Calculated properties

Compound & Space group & Method & Result \\
\hline
CoAg & R-3m & DFT-PBEsol & unit cell volume (hexagonal axes) 82.26 Å³; number of formula units Z 3 \\
ZnSnPbSe₃ & P3m1 & DFT-PBEsol & cell volume (Z = 1) 145.0 Å³; volume per atom 24.16 Å³ \\